Computed values

formula, symmetry, system, functional, remark, result
Li10SrLa4Al4SiO20, Cm, -, "PBEsol, at the ground state's structure", -, estimated depth of Ce³⁺'s 5d level below the conduction band 0.88 eV
glassy Se0.57S0.27Ge0.16, -, -, r²SCAN+rVV10, a learned potential made the glass; its conductivities tend to be high, Cahill-Pohl minimum thermal conductivity at 300 K 0.25 W/(m K); Cahill-Pohl minimum thermal conductivity at high temperature 0.25 W/(m K); longitudinal speed of sound 2.14 km/s; transverse speed of sound 1.13 km/s
In2NP, #156, "Si_In (site 2 of 6), 1 in 18", r2SCAN, -, calculated gap between filled and empty levels 0.000 eV
film of a-Al0.7Mg0.3O1.35 on WSe2 monolayer, -, -, dielectric-dependent PBE0, a learned potential made the glass; this method failed its lab check, calculated insulator gap 6.956 eV